DFT results

Compound	Symmetry	Case	Functional	Remark	Result
Al2Zn2MgLa	P-3m1	-	r2SCAN meta-GGA	-	enthalpy of formation -0.4 eV atom⁻¹
Bi2FeO7Se2Cl3	P2_1/m	-	r2SCAN+U+rVV10	-	d_NN(Se–O) 1.67 angstrom; d_NN(Fe–O) 1.98 angstrom; d_NN(Bi–O) 2.28 angstrom; d_NN(Bi–Cl) 2.63 angstrom
β-gallium sesquioxide	C2/m	Ce_Ga center, 4i site at (0.34, 0, 0.19)	r2SCAN with HSE06 band edges	further charges may be stable	N_unpaired (q = +1) 0.00; N_unpaired (q = 0) 1
TiZrBa2O6	P4/mmm	m/n superlattice, m = 1, n = 1	PET-OMat-S (machine-learned potential)	-	mean atomic volume 14 Å^3/atom
VTiSr3O7	I4mm	-	r2SCAN+U and PBEsol+U	-	static ε_r 71
ReCuBa2O6	R-3m	-	r2SCAN meta-GGA	-	m*_DOS (electrons) 3.9 m_e; effective density of states in the conduction band at 300 K 1.9e+20 cm^-3; CB1–CB2 separation 0.10 eV; effective mass (holes) 2.4 m_e; effective hole mass for density of states calculations 6.9 m_e; effective density of states for holes at T = 300 K 4.5e+20 cm^-3
Mg2OSe	Pmmn	Se on O's site	r2SCAN with HSE06 band edges	-	N_unpaired (q = +1) 1; N_unpaired (q = 0) 0.00
Sn8IrSr2	P4/mmm	193Ir Mössbauer resonance	r2SCAN meta-GGA	-	Ir IS vs. Ir metal -0.96 mm/s
CdAg2SiTe4	I-42m	V_Ag center, at the chemical potential limit most favorable to the defect	r2SCAN+rVV10 with HSE06 band edges	-	formation energy with the Fermi level at midgap -0.08 eV
ScSi on top of Si(001), with N segregated at the interface	-	-	r2SCAN with HSE06 band edges	this method failed its lab check	φ_Bn 0.30 eV; φ_Bp 0.82 eV
ZnPt2Pa	R-3m	-	r2SCAN meta-GGA	-	Zn-site V_zz 7.22 ×10²¹ V/m²; EFG asymmetry parameter η at the Zn site 0.00; absolute value of the nuclear quadrupole coupling constant of zinc 21.3 MHz; highest nuclear quadrupole resonance frequency of zinc 6.39 MHz
Ag3Sr4Ge	Pmm2	-	r2SCAN meta-GGA	-	net spin moment 0.0 Bohr magnetons per atom